{"formula": "orthorhombic CaTeO₄ (calcium tellurate)", "sg": "Pbcn, No. 60", "case": "free holes", "xc": "r²SCAN+SOC", "remark": "The holes are so heavy that they may hop rather than move in bands, which the calculation assumes", "maximum power factor per unit relaxation time (PF/τ) at 300 K [×10¹⁰ W/(m K² s)]": 8.9, "maximum power factor per unit relaxation time (PF/τ) at 600 K [×10¹⁰ W/(m K² s)]": 13, "maximum power factor per unit relaxation time (PF/τ) at 900 K [×10¹⁰ W/(m K² s)]": 14}